Computed values

| formula | space group | case | expt. | functional | remark | result |
|---|---|---|---|---|---|---|
| Mo-Os compound MoOs6 | P63/m, hexagonal | - | - | r2SCAN meta-GGA | - | density 20.64 g/cm3; energy above the convex hull of competing phases 21 meV/atom; cohesion energy 7.79 eV/atom; electronic DOS g(E_F) 0.71 per eV per atom |
| SnGeSiS6 | P-1, triclinic | - | - | r2SCAN+rVV10 | - | density 3.29 g/cm3; energy above the convex hull of competing phases 4 meV/atom; cohesion energy 3.98 eV/atom |
| lanthanum zinc oxide La2ZnO4 | Pnma, orthorhombic | - | - | r2SCAN meta-GGA | - | density 5.61 g/cm3; energy above the convex hull of competing phases 37 meV/atom; cohesion energy 6.02 eV/atom |
| Ba12Sr4Ca7BeMo8O48 | Cm, monoclinic | - | - | HSE06 hybrid DFT | - | density 5.51 g/cm3; energy above the convex hull of competing phases 26 meV/atom |
| Y2Si2O7 | Fd-3m, cubic | +1% [110] uniaxial strain | unstrained Y2Si2O7 (phase not stated): density 4.06 g/cm³ | r2SCAN meta-GGA | - | density 5.141 g/cm3; ⟨d_NN⟩ 1.896 Å; d_min(Y–first shell) 2.084 Å; maximum distance from Y to its first-shell neighbors 2.087 Å; mean ε_trans -0.252 % |
| FeP metallic glass (atomic ratio Fe:P = 81:19) | - | - | - | r2SCAN meta-GGA | a learned potential made the glass | density 7.157 g/cm3; mean coordination 12.319; mean bond length 2.568 Å; E_form -0.096 eV/atom |
| a-Zn–Sn–O (26.1 at.% Zn, 16 at.% Sn and 58 at.% O) | - | - | - | r2SCAN+rVV10 | a learned potential made the glass | density 6.136 g/cm3; Young modulus 110.144 GPa; mean number of nearest neighbours around a cation 4.901; mean bond length 2.023 Å; E_form -1.667 eV/atom |
| bismuth tantalum oxide Bi2TaO5 | P21/c, monoclinic | - | - | r2SCAN+rVV10 | - | density 9.61 g/cm3; energy above the convex hull of competing phases 50 meV/atom; cohesion energy 5.55 eV/atom |
| a-InSe (atomic ratio In:Se = 13:87) | - | - | - | r2SCAN+rVV10 | - | density 4.666 g/cm3; Young modulus 16.414 GPa; mean coordination 2.522; mean bond length 2.512 Å; E_form -0.100 eV/atom |
| Ca2VO4F | P21/c, monoclinic | - | - | r2SCAN meta-GGA | - | density 3.15 g/cm3; cohesion energy 5.96 eV/atom |
| Sc-Pt-Al compound ScPt4Al | I4/mmm, tetragonal | - | - | r2SCAN meta-GGA | - | density 15.41 g/cm3; energy above the convex hull of competing phases -1 meV/atom; cohesion energy 6.18 eV/atom; electronic DOS g(E_F) 0.26 per eV per atom |
| EuGe15SiTe31 | P1, triclinic | - | - | r2SCAN+rVV10 | - | density 5.41 g/cm3; energy above the convex hull of competing phases 51 meV/atom |
| Sb2B4O8(C2O4) | P1, triclinic | - | - | r2SCAN+rVV10 | - | density 3.35 g/cm3; energy above the convex hull of competing phases 92 meV/atom; cohesion energy 5.91 eV/atom |
| LaTi4(PO4)6 | P1 | - | - | r2SCAN+U | - | density 3.30 g/cm3 |
| TiMoSi metallic glass (atomic ratio Ti:Mo:Si = 65:9:26) | - | - | - | r2SCAN meta-GGA | a learned potential made the glass | density 4.896 g/cm3; mean coordination 12; mean bond length 2.830 Å; E_form -0.363 eV/atom |
| ScCu4P2 | P42/mnm | - | - | r2SCAN meta-GGA | - | density 6.47 g/cm3; energy above the convex hull of competing phases 8 meV/atom; cohesion energy 4.31 eV/atom; electronic DOS g(E_F) 0.24 per eV per atom |